First-principles data

Compound, Symmetry, System, Method, Splitting between majority- and minority-spin CBMs in r²SCAN-based G0W0 with spin-orbit interaction [eV], "Energy of the lowest unoccupied d level above the conduction band minimum (G0W0 on r2SCAN, with SOC) [eV]"
YVO3, Pnma, start: r²SCAN, spin-polarised G0W0 from r²SCAN (with PBEsol+U's spin-orbit coupling added), 0.83, 0.00